| Crystal | Space group | Theory | Result |
|---|---|---|---|
| dhcp Al | - | PET-MAD-S 1.6 (machine-learned potential) | volume of the conventional unit cell 63.95 Å³; number of atoms in the cell 4 |
| gillespite I (BaFeO<sub>10</sub>Si<sub>4</sub>) | - | BLYP | volume of the conventional unit cell 969.6 Å³; number of formula units Z 4; volume per atom 15.15 Å³ |
| Cd14SnTe16 | P-42m | r2SCAN+rVV10 | volume of the conventional unit cell 1081 Å³; number of atoms in the cell 31 |
| GaInN<sub>3</sub>Sc | P3m1 | LAK | volume of the conventional unit cell 68.44 Å³; number of atoms in the cell 6 |
| MgPbSeTe | P2/m | DFT (r2SCAN) | volume of the conventional unit cell (Z = 2) 223.0 Å³ |
| wurtzite MnO | - | r2SCAN+U | volume of the conventional unit cell 53.20 Å³; number of formula units Z 2; volume per atom 13.30 Å³ |
| Cl<sub>4</sub>Te | C2/c | rev-vdW-DF2 | volume of the conventional unit cell (80 atoms) 2366 Å³ |
| I<sub>2</sub>O<sub>6</sub>Pd | Pbca | PBE0 | volume of the conventional unit cell (36 atoms) 583.2 Å³; volume per atom 16.20 Å³ |
| CuAu-ordered AsGa<sub>2</sub>P | P-4m2 | DFT (PBEsol) | volume of the conventional unit cell 85.32 Å³; number of formula units Z 1; volume per atom 21.33 Å³ |
| D019 Ir<sub>3</sub>W | - | BLYP | volume of the conventional unit cell 124.1 Å³; number of atoms in the cell 8 |
| Mg2Sn2HgTe5 | Cm | DFT (r2SCAN) | volume of the conventional unit cell (Z = 2) 585.8 Å³ |
| CoGe<sub>2</sub> | Pnnm | DFT (r2SCAN) | volume of the conventional unit cell (Z = 2) 89.84 Å³ |